DFT results

Formula  Space group  Theory  Remark  Result
Bi4Ba3Li4  Immm, no. 71  r2SCAN+rVV10  -  volume of the unit cell 662.2 Å³; number of formula units Z 2
TaWCo4  P-3m1  EAM (force field)  -  cell volume (12 atoms) 155.0 Å³
Mn4Al4Si3Ge  I4mm  r²SCAN  -  volume of the unit cell 339.8 Å³; number of formula units Z 2
Co6WTaTi8  I4/mmm, no. 139  HSE06  -  conventional cell volume 439.9 Å³; number of atoms in the cell 32; volume per atom 13.75 Å³
PbSrS2  P4/mmm, no. 123  PET-OMAD-S (machine-learned potential)  -  unit cell volume 104.8 Å³; number of formula units Z 1; volume per atom 26.20 Å³
Ga3SbAs2  P3m1, no. 156  PBE  -  unit cell volume (6 atoms) 155.8 Å³; volume per atom 25.97 Å³
BiCsGeS4  P21, no. 4  r2SCAN+rVV10  -  volume of the conventional unit cell (14 atoms) 396.2 Å³
RuW2MoC4  Pmm2  PBEsol  -  volume of the unit cell 80.53 Å³; number of formula units Z 1
Sr2SnO4  Pbam  r²SCAN  -  unit-cell volume (Z = 2) 207.3 Å³
TiZrN2  P-6m2, no. 187  LDA  -  unit-cell volume (4 atoms) 41.35 Å³; volume per atom 10.34 Å³
AlPO4  Ima2  r²SCAN  -  conventional cell volume 2167 Å³; number of atoms in the cell 120
orthorhombic CsSnBr3  Pnma  Hartree-Fock  -  cell volume V 899.7 Å³; number of atoms in the cell 20
Zn2MgTe3  P3m1, no. 156  SevenNet-l3i5 (machine-learned potential)  -  cell volume V (Z = 2) 374.9 Å³
Ru8SiGe3  Pm  PET-OMat-S (machine-learned potential)  -  unit cell volume (12 atoms) 166.0 Å³
Ni2YSi2  I4/mmm, no. 139  r²SCAN  -  unit cell volume (10 atoms) 147.9 Å³
NaAgCdS2  P3m1  WC  -  unit cell volume 106.3 Å³; number of formula units Z 1
monoclinic indium germanate  -  HSE06  -  unit-cell volume 285.6 Å³; number of formula units Z 2
AlGaSe3  R-3c, no. 167  PBEsol  -  unit cell volume (hexagonal axes) 643.5 Å³; number of formula units Z 6
MnP-type nickel monosilicide  Pnma, no. 62  PBE  -  volume of the conventional unit cell 97.81 Å³; number of formula units Z 4
Hg6Mg4Te5S3Se2  C2, no. 5  HSE06  -  cell volume 1203 Å³; number of atoms in the cell 40
MoTe2  P-6m2  r2SCAN+rVV10  -  unit cell volume 238.8 Å³; number of formula units Z 3; volume per atom 26.54 Å³
BiAg3Se4  P-43m, no. 215  LDA  -  unit cell volume 210.7 Å³; number of atoms in the cell 8; volume per atom 26.34 Å³
Al2GaCo2  P3m1, no. 156  SevenNet-0 (machine-learned potential)  -  conventional cell volume (5 atoms) 67.60 Å³
WAsO4  Amm2  r²SCAN  doubtful: two programs disagree under PBEsol  cell volume (12 atoms) 187.9 Å³